| Crystal | Space group | Method | Result |
|---|---|---|---|
| monoclinic Ag2CO3 | - | PBE | unit cell volume 163.7 Å³; number of atoms in the cell 12; volume per atom 13.64 Å³ |
| trigonal Zn3ZrTi2N6 | #157 | r²SCAN | unit cell volume (Z = 1) 134.0 Å³; volume per atom 11.17 Å³ |
| Ni | Fm-3m | rSCAN | unit cell volume 41.94 Å³; number of atoms in the cell 4 |
| CoCu | C2/m | PBE | unit cell volume (Z = 4) 91.15 Å³; volume per atom 11.39 Å³ |
| orthorhombic Mo2ReSi6 | #69 | r²SCAN | unit cell volume 475.9 Å³; number of atoms in the cell 36; volume per atom 13.22 Å³ |
| orthorhombic Ti | #63 | PET-MAD-S 1.6 (machine-learned potential) | unit cell volume 69.80 Å³; number of atoms in the cell 4; volume per atom 17.45 Å³ |
| CaLaIrPt | Amm2 | PET-OMat-S (machine-learned potential) | unit cell volume 191.2 Å³; number of atoms in the cell 8 |
| monoclinic Li2In5 | #12 | r²SCAN | unit cell volume (Z = 2) 317.5 Å³ |
| tetragonal La2PdCu | #123 | PET-OMAD-S (machine-learned potential) | unit cell volume 93.53 Å³; number of atoms in the cell 4 |
| tetragonal GeBiInTe4 | #119 | PBE | unit cell volume 458.0 Å³; number of atoms in the cell 14 |
| orthorhombic Ga2Te3 | #63 | r²SCAN+rVV10 | unit cell volume 661.0 Å³; number of atoms in the cell 20 |
| Tl2Cu2HfS4 | C2/m | r²SCAN | unit cell volume 378.4 Å³; number of formula units Z 2 |
| Mg2InSbO6 | R3 | r²SCAN | unit cell volume (hexagonal axes, Z = 3) 335.8 Å³ |
| orthorhombic Mg2SiO4 | #36 | r²SCAN | unit cell volume 242.8 Å³; number of atoms in the cell 28; volume per atom 8.670 Å³ |
| monoclinic TiTaVC2 | #5 | PET-OMat-S (machine-learned potential) | unit cell volume (10 atoms) 120.8 Å³ |
| orthorhombic TaSi | #65 | PBEsol | unit cell volume (Z = 2) 61.73 Å³; volume per atom 15.43 Å³ |